DFT results

anorpiment (As<sub>2</sub>S<sub>3</sub>), negative charge carriers (e⁻) | HSE06 + SOC | S (900 K, doping 1e+18 cm⁻³) -707 μV/K | S (900 K, doping 1e+19 cm⁻³) -508 μV/K | S (900 K, doping 1e+20 cm⁻³) -312 μV/K | S (900 K, doping 1e+21 cm⁻³) -129 μV/K